AgScS2 (P-3m1), Vac_Ag defect / HSE06 / (0/−) acceptor level above the valence band 0.01 eV / (0/−) acceptor level below the conduction band 1.92 eV
Na2PdO2 (Immm), Pd_Na defect / r2SCAN with HSE06 band edges / (0/−) acceptor level above the valence band 1.77 eV / (0/−) acceptor level below the conduction band 1.34 eV
As2Se3 (Pnma), N_Se defect, site 4c at 0.21 0.25 0.31 / HSE06 (remark: The perfect crystal gains by a distortion that a defect or a carrier set off in another calculation, so it is probably unstable at 0 K, and these numbers are for the undistorted form) / (+/−) transition level above the valence band 0.22 eV / (+/−) transition level below the conduction band 1.05 eV
PbAs2O6 (P-31m), Vac_As defect / r2SCAN with HSE06 band edges / (2−/3−) triple acceptor level above the valence band 1.42 eV / (2−/3−) triple acceptor level below the conduction band 2.44 eV / (4−/5−) transition level above the valence band 2.06 eV / (4−/5−) transition level below the conduction band 1.80 eV
wolframite-type MgMoO4 (P2/c), N on O's site, site 4g at 0.24 0.12 0.6 / HSE06 (remark: further charges may be stable) / (3+/2+) triple donor level above the valence band 1.39 eV / (3+/2+) triple donor level below the conduction band 2.56 eV / (2+/−) transition level above the valence band 1.82 eV / (2+/−) transition level below the conduction band 2.12 eV
Al2TeSe2 (I41md), Te_i defect / HSE06 / (2+/0) transition level above the valence band 0.40 eV / (2+/0) transition level below the conduction band 2.88 eV / (0/−) acceptor level above the valence band 2.52 eV / (0/−) acceptor level below the conduction band 0.77 eV / (−/2−) double acceptor level above the valence band 2.81 eV / (−/2−) double acceptor level below the conduction band 0.48 eV
alpha-KHF2, Pm_K defect / DD-RSH-CAM (remark: 4f levels left out) / (2+/0) transition level above the valence band 10.68 eV / (2+/0) transition level below the conduction band 3.35 eV / (0/−) acceptor level above the valence band 12.78 eV / (0/−) acceptor level below the conduction band 1.25 eV
monoclinic CaGa2O4, O_i defect / HSE06 / (+/0) donor level above the valence band 1.43 eV / (+/0) donor level below the conduction band 3.46 eV / (0/2−) transition level above the valence band 2.89 eV / (0/2−) transition level below the conduction band 1.99 eV
monoclinic GaAlO3 (C2/m), Mg on Ga's site / r2SCAN with HSE06 band edges (remark: further charges may be stable) / (0/−) acceptor level above the valence band 1.56 eV / (0/−) acceptor level below the conduction band 3.58 eV
α-PbO2-type MgF2, Li_i defect / DD-RSH-CAM / (+/0) donor level above the valence band 14.10 eV / (+/0) donor level below the conduction band 0.25 eV
cinnabar-type HgSe, Hg_i defect / HSE06 (remark: further charges may be stable) / (2+/+) double donor level above the valence band 1.36 eV / (2+/+) double donor level below the conduction band 0.06 eV / (+/0) donor level above the valence band 1.41 eV / (+/0) donor level below the conduction band 0.01 eV
15R-ZnS (R3m), interstitial H / HSE06 / (+/−) transition level above the valence band 2.20 eV / (+/−) transition level below the conduction band 1.22 eV
NaNdTiO4 (P4/nmm), Na_Nd defect / HSE06 (remark: The perfect crystal gains by a distortion that a defect or a carrier set off in another calculation, so it is probably unstable at 0 K, and these numbers are for the undistorted form; 4f levels left out) / (0/−) acceptor level above the valence band 0.79 eV / (0/−) acceptor level below the conduction band 3.49 eV / (−/2−) double acceptor level above the valence band 1.11 eV / (−/2−) double acceptor level below the conduction band 3.18 eV
BaGa2Ge2O8 (P21/c), Si_Ga defect, site 4e at 0.07 0.69 0.06 / DD-RSH-CAM (remark: further charges may be stable) / (+/−) transition level above the valence band 7.16 eV / (+/−) transition level below the conduction band 0.65 eV
HgCdS2 (Pmn21), Vac_Cd defect / HSE06 (remark: further charges may be stable) / (4+/2+) transition level above the valence band 0.17 eV / (4+/2+) transition level below the conduction band 1.07 eV / (2+/0) transition level above the valence band 0.68 eV / (2+/0) transition level below the conduction band 0.56 eV / (0/2−) transition level above the valence band 0.90 eV / (0/2−) transition level below the conduction band 0.34 eV
Mg2BrCl3 (R-3m), S_Cl defect / HSE06 / (3+/+) transition level above the valence band 0.81 eV / (3+/+) transition level below the conduction band 5.71 eV / (+/0) donor level above the valence band 1.32 eV / (+/0) donor level below the conduction band 5.20 eV / (0/−) acceptor level above the valence band 2.51 eV / (0/−) acceptor level below the conduction band 4.01 eV
BiCuO2 (P21/m), Bi_i defect / r2SCAN+rVV10 with HSE06 band edges (remark: further charges may be stable) / (3+/+) transition level above the valence band 0.78 eV / (3+/+) transition level below the conduction band 1.05 eV / (+/−) transition level above the valence band 1.48 eV / (+/−) transition level below the conduction band 0.35 eV
BaMoO3(SeO3) (P21/c), K on Ba's site / r2SCAN with HSE06 band edges / (0/−) acceptor level above the valence band 1.08 eV / (0/−) acceptor level below the conduction band 3.34 eV
orthorhombic perovskite LaTmO3, Vac_La defect / HSE06 (remark: 4f levels left out) / (+/−) transition level above the valence band 1.33 eV / (+/−) transition level below the conduction band 5.12 eV / (−/3−) transition level above the valence band 1.53 eV / (−/3−) transition level below the conduction band 4.92 eV
C14H8Cu2N6O (C2/c), Vac_C defect, site 8f at 0.05 0.29 0.44 / DD-RSH-CAM (remark: further charges may be stable) / (0/−) acceptor level above the valence band 1.55 eV / (0/−) acceptor level below the conduction band 2.12 eV
α-quartz SiO2 (P3221), As on Si's site next to C on O's site / HSE06 (remark: As_Si–C_O(+4) may not be converged; As_Si–C_O can rearrange into a lower defect; the host may rearrange around As_Si–C_O(+2); the host may rearrange around As_Si–C_O(+4)) / (4+/2+) transition level above the valence band 0.54 eV / (4+/2+) transition level below the conduction band 7.24 eV
Ta6O13(TeO3)2 (P63/m), C on O's site, site 12i at 0.06 0.63 0.56 / r2SCAN+rVV10 with HSE06 band edges (remark: further charges may be stable) / (4+/2−) transition level above the valence band 2.38 eV / (4+/2−) transition level below the conduction band 1.95 eV
alpha-Al2O3, H_i-Cl_O pair / PBE0 (remark: at or just beyond a band edge in HSE06) / (0/2−) transition level above the valence band 8.59 eV / (0/2−) transition level below the conduction band 0.26 eV
CuMg2AlSe4 (No. 121), erbium on the copper site / HSE06 (remark: 4f levels left out) / (2+/+) double donor level above the valence band 2.05 eV / (2+/+) double donor level below the conduction band 0.66 eV / (+/0) donor level above the valence band 2.26 eV / (+/0) donor level below the conduction band 0.46 eV